First-principles data

crystal  space group  method  volume of the conventional unit cell (hexagonal axes, 30 atoms) [Å³]  volume per atom [Å³]
rhodochrosite (MnCO3)  R-3c  revTPSS  309.9  10.33